First-principles data

CoAlOsO6 [P-31c]; r2SCAN+U; theoretical band gap in the semiconducting spin channel: 1.00 eV
LaPbSbO6 [P312, no. 149]; BLYP; elastic stiffness constant C33: 126.3 GPa; elastic stiffness constant C44: 48.14 GPa; Poisson's ratio νH in the Hill approximation: 0.314; polycrystalline longitudinal elastic wave velocity vl: 5.036 km s⁻¹; shear sound speed (polycrystalline): 2.621 km s⁻¹; elastic-constant Debye temperature TD: 347.4 K
rubidium hexachloroplatinate [Fm-3m, no. 225], Rb self-interstitial (Rb_i); r2SCAN+rVV10 with HSE06 band edges (remark: further charges may be stable); full width at half maximum of the emission band at 300 K for hole capture at charge 0: 0.47 eV
La4RhSe2S [P2/m, no. 10]; r2SCAN+rVV10; V/N: 27 Å3/atom
Co2NiAl3 [P4/mmm, no. 123]; r2SCAN meta-GGA; elastic constant C11: 280 GPa; elastic constant C12: 132 GPa; elastic constant C13: 124 GPa; elastic constant C33: 273 GPa; elastic constant C44: 149 GPa; elastic constant C66: 149 GPa
Pm-3m TiTc(100) on P213 RuGe(100); r2SCAN+rVV10 with HSE06 band edges (remark: this method failed a lab check: a barrier's change between two metals on one substrate); Schottky barrier height for electrons: 0.33 eV; Schottky barrier height for holes: 0.22 eV
bismuth sulfobromide [P21/m, no. 11], -0.8% biaxial strain parallel to (100); HSE06+D3; minimum optical phonon frequency ω_min at the Γ point (imaginary modes negative): 39.65 cm^-1
stannite Cu2HgSiTe4 [I-42m], at 1 GPa; evGW@r2SCAN; theoretical band-gap energy: 0.6 eV